Calculated properties

| Formula | Space group | Functional | Total magnetic moment per atom [μB/atom] |
|---|---|---|---|
| CsRaLuCl₆ | Pc, no. 7 | GGA-PBE | 0.00 |
| Bi2MgI2 | R-3m | rev-vdW-DF2 | 0.00 |
| LaCuSn₂ | Cmcm, no. 63 | r²SCAN | 0.00 |
| Ag₄SbSe₄Br | I4̄, no. 82 | r2SCAN+rVV10 | 0.00 |